First-principles data

Task: estimate the HSE06 result for Sn<sub>3</sub>PbCl<sub>4</sub>I<sub>4</sub> [P1] (remark: doubtful: it includes the strain energy of another functional's geometry).
Answer: energy of mixing from PbClI and SnClI in the C2/m structure 1.056 meV/atom